First-principles data

Calculations on SrCa6Rh [C2/c] with r2SCAN yield a modulus of rigidity (G) of 10.2 GPa, an elastic modulus (E) of 25.4 GPa, a Poisson ratio (ν) of 0.25, a density of 2.22 g/cm^3, an inverse volume compressibility of 16.9 GPa and an AU of 0.30.
With r2SCAN, we obtain for Sr2Pt4Ga3Si [P-4m2] a density of states at the Fermi energy including spin-orbit interaction of 0.55 per eV per atom.